LaSe2 (space group P21/c, no. 14)
functional: r²SCAN
net magnetic moment per f.u.: 0.00 Bohr magnetons

Cu4Li22O13 (space group I4/m, no. 87)
functional: r²SCAN
net magnetic moment per f.u.: 0.00 Bohr magnetons

Co5Mn3TaHfSb5 (space group R3m, no. 160)
functional: r²SCAN
remark: the magnetic order is undecided
net magnetic moment per f.u.: 10.04 Bohr magnetons

Sn5Zn3V16 (space group P4/mmm, no. 123)
functional: r²SCAN
net magnetic moment per f.u.: 0.00 Bohr magnetons

Rb2O (space group I4/m, no. 87)
functional: r2SCAN+rVV10
net magnetic moment per f.u.: 0.00 Bohr magnetons

wolframite-type MoMnO4
functional: r2SCAN+rVV10
net magnetic moment per f.u.: 0.00 Bohr magnetons

Ag3Ca5 (space group I4/mcm, no. 140)
functional: r2SCAN+rVV10
net magnetic moment per f.u.: 0.00 Bohr magnetons

Ru5Mn (space group Cm, no. 8)
functional: r²SCAN
net magnetic moment per f.u.: 0.00 Bohr magnetons